DFT results

| formula | space group | system | expt. | method | Sommerfeld constant [mJ/(mol K²)] |
|---|---|---|---|---|---|
| Ni2CoSc3 | P4/mmm | - | - | PBEsol+DMFT | 11.166 |
| ZrTiB4 | P6/mmm | 1 + 1 superlattice | - | PBEsol+DMFT | 1.710 |
| InNi | P63/mmc | - | - | PBEsol+DMFT | 3.050 |
| Nb | Pm-3n | - | Nb (Im-3m): Sommerfeld coefficient 7.8 mJ/(mol K²) (normal state, low-temperature specific heat) | PBEsol+DMFT | 3.630 |
| Co3RuW2 | R-3m | on the lattice of Nb2RuCo3 | - | PBEsol+DMFT | 32.238 |
| RuIr5 | P4/mmm | - | - | PBEsol+DMFT | 13.140 |
| PdIrCa | Imma | - | - | PBEsol+DMFT | 3.786 |
| RuCr4 | I4/m | -2% biaxial strain in the (100) plane | - | PBEsol+DMFT | 17.600 |
| Ru2La2MgLiSi4 | C222 | -1.5% biaxial strain in the (001) plane | - | PBEsol+DMFT | 17.93 |
| Zn4NiSc | P-6m2 | - | - | PBEsol+DMFT | 7.776 |
| Al5CoRu4 | P4/mmm | - | - | PBEsol+DMFT | 20.02 |
| TaTiCo2 | P4/mmm | -3% uniaxial strain along [001] | - | PBEsol+DMFT | 15.136 |
| Ga6RhSr2 | P-3m1 | (10-10) facet, 10.4 Å film | - | PBEsol+DMFT | 9.036 |
| La2VWN4 | P4/mmm | 1 + 1 superlattice | - | PBEsol+DMFT | 9.944 |
| AgNiRhMo | P4mm | - | - | PBEsol+DMFT | 15.212 |
| ZrNi2Ge2 | I4/mmm | (100) facet, 3.8 Å film | - | PBEsol+DMFT | 11.405 |
| CoTa2 | I4/mcm | +2% biaxial strain in the (110) plane, other dimensions held | - | PBEsol+DMFT | 6.732 |
| Co6TiZr2P6 | Fmmm | - | - | PBEsol+DMFT | 57.57 |
| Cu3Mg3S4Te2 | P3m1 | at 4 GPa | - | PBEsol+DMFT | 15.74 |
| SnNiSb | R-3m | - | - | PBEsol+DMFT | 3.978 |
| NiAgIn4 | P4/mmm | - | - | PBEsol+DMFT | 5.544 |
| CoRh | P-3m1 | - | - | PBEsol+DMFT | 20.50 |
| CoLaC2 | Amm2 | - | - | PBEsol+DMFT | 5.080 |
| AlRhPd2 | P4/mmm | - | - | PBEsol+DMFT | 10.612 |
| Co3Ir2 | I4/mmm | - | - | PBEsol+DMFT | 68.55 |
| Ni5PbAs | P4/mmm | - | - | PBEsol+DMFT | 18.648 |
| TiAl2Si | Cmcm | on the lattice of ZrAl2Si | - | PBEsol+DMFT | 4.280 |
| Ni5Mo | P4/mmm | - | - | PBEsol+DMFT | 71.52 |
| CoPt3 | Pmmm | - | - | PBEsol+DMFT | 58.72 |
| beta-AlNi | - | - | - | PBEsol+DMFT | 1.990 |
| PdAu2 | C2/m | - | - | PBEsol+DMFT | 1.962 |
| FePdP | P4/nmm | (100) surface, 7.2 Å film | - | PBEsol+DMFT | 24.186 |